Calculated properties

Crystal & Space group & System & Method & Electronic heat capacity coefficient by DMFT [mJ/(mol K²)] \\
\hline
TiCrMnC & P4/nmm & double counting: fixed, bands: r2scan, kelvin: 600 & r²SCAN+DMFT at 600 K with a fixed double counting & 10.4 \\